DFT results

Rb₂TlAsF₆ [R3] by r2SCAN shifted to the HSE06 gap + spin-orbit coupling => onset of direct absorption at 1 per μm 5.14 eV, calculated onset above band gap 0.08 eV, onset of direct absorption at 10 per μm 5.45 eV, direct absorption at 589 nm 0.00 per μm, efficiency of an ideal solar cell 0.5 μm thick by direct absorption 0.0 %
LaSc₃Al₈ [R3m] by DFT-r2SCAN => colour CIELAB (L*) 83, colour CIELAB (a*) 0.00, colour CIELAB (b*) 6, colour CIELAB (C*) 6
AgCSO₃F₃ [R3̄] by an optimally tuned hybrid (PBE-based) => tuned share of exact exchange at short range 41.2 %, spread of the Wannier function that it's tuned on 1.72 Å²
La6PS5 [C2/m] by r2SCAN+rVV10 => elastic constant (C46) 29.6 GPa
Sn₃CdZn₂O₆ [P3m1] by sX-LDA => calculated band gap 0.00 eV
Y₂HfCo₉ [R3̄m] by DFT-r2SCAN => mean Bader basin volume (Y) 14.1 Å³, mean Bader basin volume (Hf) 14.7 Å³, mean Bader basin volume (Co) 14.0 Å³
CuZn₂AlTe₄ [I4̄2m] by fully quasi-harmonic phonons in HSE06 (with r2SCAN's k-mesh correction) => mean linear thermal expansion at 300 K in the full quasi-harmonic approximation by HSE06 10.0 10⁻⁶/K
amorphous Si-Sr-La-O-N (cation ratio Si:Sr:La = 71:19:10, N/(N+O) = 0.63) by r2SCAN+rVV10 (remark: a learned potential made the glass) => Cahill-Pohl minimum thermal conductivity at 300 K 1.1 W/(m K), Cahill-Pohl minimum thermal conductivity at high temperature 1.4 W/(m K), longitudinal speed of sound 6.62 km/s, transverse speed of sound 3.68 km/s
La₅Ru₂Au₂ [Cmce] by DFT-r2SCAN => resistivity times mean free path along worst axis 52.6 ×10⁻¹⁶ Ω m²
ordered Ta₀.₅Nb₀.₅Fe [Fm3̄m] by DFT-r2SCAN => permittivity at 633 nm (ε1) 2.7, permittivity at 633 nm (ε2) 23
ScTi₄N₅ [Immm] by DFT-r2SCAN => density 5.19 g/cm³, energy above competing phases 13 meV/atom, cohesive energy 6.65 eV/atom, states at Fermi level 0.37 per eV per atom
Ag₂AlCr₂S₆ [C2/m] by DFT-HSE06 => calculated least direct gap 0.68 eV
Fe₄Ni₅ [Immm] by DFT-r2SCAN => resistivity times mean free path along worst axis 10.9 ×10⁻¹⁶ Ω m², spin polarisation of current 81 %
Cs₂SrPu₃O₁₂ [R3̄m] by DFT-r2SCAN => energy of formation -2.58 eV/atom
In₀.₂₅Ga₀.₇₅As₀.₂₅Sb₀.₇₅/GaSb heterojunction, (001) orientation, at the in-plane lattice constant of GaSb by HSE06 + spin-orbit coupling => electron barrier from the first layer into the second 0.331 eV, hole barrier from the first layer into the second -0.065 eV, calculated first layer's gap 0.323 eV, calculated second layer's gap 0.589 eV
Zn2NiSbO6 [P21/m] by r2SCAN+U => mean Bader charge (Zn) 1.37 e, mean Bader charge (Ni) 1.49 e, mean Bader charge (Sb) 3.04 e, mean Bader charge (O) -1.21 e
Ba₉Y₂Si₆O₂₄ [R3̄] by r2SCAN+U, at the ground state's structure => estimated depth of Ce³⁺'s 5d level below the conduction band 1.01 eV
MnCo₅Ga₂ [P4/mmm] by DFT-r2SCAN => shear modulus 95 GPa, Young's modulus 243 GPa
Ta₂Nb₅ [I4/mmm] by DFT-r2SCAN => lowest optical phonon at the zone centre (negative if imaginary) 29.66 cm⁻¹
Mo(111)/1L α-In₂Se₃ (tetrahedral In down) junction by r2SCAN+rVV10 (remark: the sheet didn't stay whole) => unrelaxed work of separation 4.866 J/m², spacing 1.344 Å, work function of the contact 4.135 eV, change of vacuum level on adding the sheet 1.296 eV
Sr₂PdCu₃As₄ [P4̄m2] by DFT-r2SCAN => elastic constant (C11) 123 GPa, elastic constant (C12) 60.4 GPa, elastic constant (C13) 68.5 GPa, elastic constant (C33) 130 GPa, elastic constant (C44) 45.1 GPa, elastic constant (C66) 28.1 GPa
ordered W₀.₂₅Mo₀.₇₅TeS [P6̄m2] by r2SCAN+rVV10 => mean on site force constant (W) 347 N/m, mean on site force constant (Mo) 303 N/m, mean on site force constant (Te) 181 N/m, mean on site force constant (S) 185 N/m
FePd₄Zn [P4/mmm] by DFT-r2SCAN => states at the Fermi level per eV per atom of its element (Fe 3d) 0.63, states at the Fermi level per eV per atom of its element (Pd 4d) 0.24, states at the Fermi level per eV per atom of its element (Zn 3d) 0.008
ordered Cs₀.₅K₀.₅CaSb [P4mm] by DFT-PBEsol (remark: without LO-TO splitting) => top optical phonon 196 cm-1